First-principles data

| crystal | symmetry | system | theory | remark | result |
|---|---|---|---|---|---|
| sinoite (Si2N2O) | - | H interstitial next to a substitutional F impurity at the O site | HSE06 | - | pairing energy (positive = bound) for p-type limit, EF = Ev -0.91 eV; pairing energy (positive = bound) for n-type limit, EF = Ec 0.19 eV |
| beta-Si3N4 | P6_3/m, hexagonal | substitutional P impurity at the Si site next to a substitutional Ge impurity at the Si site | PBE0 | Ge_Si–P_Si(-3) has rearranged away from the named sites; some electrons of Ge_Si–P_Si(-3) may be the host's own | pairing energy (positive = bound) for Ge_Si^{2-} + P_Si^{-} -> (Ge_Si–P_Si)^{3-} -0.39 eV |
| 3C-SiC | - | H interstitial next to a substitutional Al impurity at the Si site | HSE06 | Al_Si(0) may not be converged | pairing energy (positive = bound) for p-type limit, EF = Ev 0.96 eV; pairing energy (positive = bound) for neutral pair from neutral constituents 3.19 eV |
| alpha-quartz GeO2 | P3_121, trigonal | Ge vacancy defect next to a substitutional P impurity at the Ge site | HSE06 | P_Ge–v_Ge can rearrange into a lower defect; v_Ge can rearrange into a lower defect | pairing energy (positive = bound) for P_Ge^{+} + Vac_Ge^{2-} -> (P_Ge–Vac_Ge)^{-} 2.08 eV |
| wurtzite GaN | P6_3mc, hexagonal | substitutional Sn impurity at the Ga site next to a substitutional F impurity at the N site | HSE06 | - | pairing energy (positive = bound) for p-type limit, EF = Ev -1.39 eV; pairing energy (positive = bound) for EF = Ev + Eg/2 -0.68 eV; pairing energy (positive = bound) for n-type limit, EF = Ec 1.49 eV; pairing energy (positive = bound) for neutral pair from neutral constituents 1.49 eV |
| β-Ga2O3 | C2/m | In on Ga's site next to In on Ga's site | HSE06 | - | pairing energy (positive = bound) for Fermi level at the host's own trapped hole's level 0.01 eV; pairing energy (positive = bound) for EF = Ev + Eg/2 0.01 eV; pairing energy (positive = bound) for n-type limit, EF = Ec 0.01 eV; pairing energy (positive = bound) for neutral pair from neutral constituents 0.01 eV |
| quartz (SiO2) | P3_221, trigonal | substitutional P impurity at the Si site next to a substitutional F impurity at the O site | HSE06 | the host may rearrange around F_O(0) | pairing energy (positive = bound) for neutral pair from neutral constituents 4.54 eV |
| zinc-blende GaSb | F-43m, cubic | H interstitial next to a Ga-on-Sb antisite | HSE06 | the host may rearrange around H_i(-1) | pairing energy (positive = bound) for n-type limit, EF = Ec 0.87 eV |
| C | Fd-3m | vacancy of C next to a vacancy of C | HSE06 | - | pairing energy (positive = bound) for p-type limit, EF = Ev 2.98 eV; pairing energy (positive = bound) for EF = Ev + Eg/2 3.26 eV; pairing energy (positive = bound) for n-type limit, EF = Ec 1.81 eV; pairing energy (positive = bound) for neutral pair from neutral constituents 3.75 eV |
| zircon (ZrSiO4) | - | substitutional Al impurity at the Si site next to a substitutional Al impurity at the Si site | HSE06 | Al_Si–Al_Si(+2) can rearrange into a lower defect; the host may rearrange around Al_Si–Al_Si(+2) | pairing energy (positive = bound) for p-type limit, EF = Ev 0.93 eV |
| sapphire (Al2O3) | - | O self-interstitial next to the O self-interstitial | HSE06 | O_i–O_i(-4) may not be converged | pairing energy (positive = bound) for O_i^{2-} + O_i^{2-} -> (O_i–O_i)^{4-} 0.08 eV |
| wurtzite ZnO | P63mc | Cu on Zn's site next to S on O's site | PBE0 | Cu_Zn–S_O can rearrange into a lower defect | pairing energy (positive = bound) for Cu_Zn^{+} + S_O^{0} -> (Cu_Zn–S_O)^{+} 0.54 eV; pairing energy (positive = bound) for Cu_Zn^{0} + S_O^{0} -> (Cu_Zn–S_O)^{0} 0.23 eV |
| w-AlN | - | N vacancy defect next to a substitutional Zr impurity at the Al site | PBE0 | - | pairing energy (positive = bound) for Zr_Al^{+} + Vac_N^{2+} -> (Zr_Al–Vac_N)^{3+} -0.69 eV; pairing energy (positive = bound) for Zr_Al^{+} + Vac_N^{+} -> (Zr_Al–Vac_N)^{2+} -0.29 eV; pairing energy (positive = bound) for Zr_Al^{+} + Vac_N^{0} -> (Zr_Al–Vac_N)^{+} 1.27 eV; pairing energy (positive = bound) for Zr_Al^{0} + Vac_N^{0} -> (Zr_Al–Vac_N)^{0} 2.58 eV; pairing energy (positive = bound) for Zr_Al^{0} + Vac_N^{-} -> (Zr_Al–Vac_N)^{-} 3.16 eV; pairing energy (positive = bound) for Zr_Al^{-} + Vac_N^{-} -> (Zr_Al–Vac_N)^{2-} 3.58 eV |
| monoclinic ZrO2 | P21/c | Mg on Zr's site next to interstitial F | r2SCAN | Mg_Zr–F_i can rearrange into a lower defect; F_i can rearrange into a lower defect | pairing energy (positive = bound) for Mg_Zr^{2-} + F_i^{-} -> (Mg_Zr–F_i)^{3-} 0.00 eV |
| hexagonal La2O3 | P-3m1 | Ge on La's site next to a vacancy of La | HSE06 | Ge_La–v_La can rearrange into a lower defect | pairing energy (positive = bound) for EF = Ev + Eg/2 0.79 eV |
| zinc-blende BN | - | H interstitial next to a N vacancy defect | PBE0 | the atom fills the vacancy; v_N–H_i can rearrange into a lower defect; v_N can rearrange into a lower defect | pairing energy (positive = bound) for Vac_N^{+} + H_i^{+} -> (Vac_N–H_i)^{2+} 3.28 eV |
| HfSiO4 | I4_1/amd, tetragonal | H interstitial next to a Hf vacancy defect | HSE06 | - | pairing energy (positive = bound) for Vac_Hf^{2-} + H_i^{+} -> (Vac_Hf–H_i)^{-} 2.64 eV |
| HfZrO4 | Pc, monoclinic | substitutional Ta impurity at the Hf site next to a substitutional Sc impurity at the Hf site, alloy with ordered site occupancy | PBE0 | some electrons of Sc_Hf–Ta_Hf(-5) may be the host's own; some electrons of Ta_Hf(-4) may be the host's own | pairing energy (positive = bound) for Sc_Hf^{-} + Ta_Hf^{4-} -> (Sc_Hf–Ta_Hf)^{5-} -0.39 eV |
| 2H-WSe2 | - | substitutional O impurity at the Se site next to a substitutional O impurity at the Se site | r2SCAN | - | pairing energy (positive = bound) for O_Se^{0} + O_Se^{0} -> (O_Se–O_Se)^{0} 0.30 eV |
| rutile SnO2 | P4_2/mnm, tetragonal | H interstitial next to a substitutional F impurity at the O site | HSE06 | - | pairing energy (positive = bound) for F_O^{+} + H_i^{+} -> (F_O–H_i)^{2+} -0.33 eV |
| zinc-blende GaAs | F-43m | Cu on Ga's site next to a vacancy of As | HSE06 | v_As can rearrange into a lower defect | pairing energy (positive = bound) for p-type limit, EF = Ev 1.50 eV; pairing energy (positive = bound) for EF = Ev + Eg/2 1.27 eV; pairing energy (positive = bound) for neutral pair from neutral constituents 1.84 eV |
| rhombohedral LaAlO3 | R-3c, rhombohedral | O vacancy defect next to a substitutional N impurity at the O site | PBE0 | N_O–v_O(+5) may not be converged | pairing energy (positive = bound) for N_O^{3+} + Vac_O^{2+} -> (N_O–Vac_O)^{5+} -0.48 eV |
| monoclinic HfO2 | - | substitutional Zr impurity at the Hf site next to a substitutional Al impurity at the Hf site | HSE06 | the host may rearrange around Al_Hf–Zr_Hf(+1); the host may rearrange around Al_Hf(+1) | pairing energy (positive = bound) for Al_Hf^{+} + Zr_Hf^{0} -> (Al_Hf–Zr_Hf)^{+} 0.02 eV |
| wurtzite BeO | P63mc | B on Be's site next to B on Be's site | HSE06 | - | pairing energy (positive = bound) for p-type limit, EF = Ev -0.80 eV; pairing energy (positive = bound) for EF = Ev + Eg/2 -0.80 eV; pairing energy (positive = bound) for neutral pair from neutral constituents 3.27 eV |